DFT results

r2SCAN shifted to the HSE06 gap run on MgIrF6 (space group R-3) finished: theoretical onset above band gap = 0.08 eV, onset of direct absorption at 10 per μm = 2.21 eV, direct absorption at 589 nm = 0.00 per μm, efficiency of an ideal solar cell 0.5 μm thick by direct absorption = 6.3 %
HSE run on zincblende SiGe (space group F-43m), phosphorus-tin pair (P_Si–Sn_Ge), atomically ordered alloy (remark: P_Si–Sn_Ge(+1) can rearrange into a lower defect; P_Si(+1) can rearrange into a lower defect; Sn_Ge(0) can rearrange into a lower defect) finished: binding energy (positive if they attract) (Fermi level at the valence band's top) = 0.18 eV, binding energy (positive if they attract) (Fermi level at mid-gap) = 0.18 eV, binding energy (positive if they attract) (Fermi level at the conduction band's bottom) = 0.18 eV, binding energy (positive if they attract) (between neutral defects) = 0.18 eV
r²SCAN run on GeSi3 (space group P3m1), biaxial ε∥ = +2.4%, (0001) plane finished: strain normal to the (0001) plane = -0.606 %
r2SCAN+rVV10 run on La6AsP3Se2 (space group C2/m) finished: elastic constant (C44) = 75.4 GPa, elastic constant (C55) = 38.1 GPa, elastic constant (C66) = 33.2 GPa, elastic constant (C15) = 19.5 GPa, elastic constant (C25) = -10.6 GPa, elastic constant (C35) = -8.4 GPa
r²SCAN run on La2CrVS6 (space group P21/c) finished: gap slope with pressure = -13.4 meV/GPa, theoretical gap slope with log volume = 1.15 eV, theoretical least direct gap slope with log volume = 1.15 eV, log moment slope with log volume = 0.33, hydrostatic bulk modulus = 85.6 GPa
r²SCAN run on YInS3 (space group R-3) finished: shear modulus = 26.8 GPa, Young's modulus = 72.2 GPa, Poisson ratio = 0.35, density = 4.18 g/cm³, hydrostatic bulk modulus = 78.8 GPa, universal anisotropy index = 0.64
r2SCAN+rVV10 run on InTe (space group P-6m2) finished: electron mass (in the ab plane) = 0.25 m_e, electron mass (along c) = 0.34 m_e [measured: InTe (tetragonal, I4/mcm): electron mass 0.09 m_e]
r2SCAN+rVV10 run on TaGeAs (space group P4/nmm) finished: density = 10.84 g/cm³, energy above competing phases = 16 meV/atom, cohesive energy = 5.58 eV/atom, states at Fermi level = 0.26 per eV per atom